Simulation summary

Compound & Symmetry & System & Theory & Longest distance from P to its first shell of neighbours [Å] & Strain normal to the (001) plane [%] \\
\hline
MoAsP & Pca2$_1$ & +1% (001) biaxial strain & DFT-r2SCAN & 2.519 & -0.654 \\